derived from diffusion Monte Carlo on cohesion (with LDA's fixed nodes) and from the RPA on formation and cohesion (on r²SCAN's orbitals) gives orthorhombic NaAl(CO3)(OH)2 (#74) an amount by which the random phase approximation underestimates the cohesive energy of 0.25 eV per atom.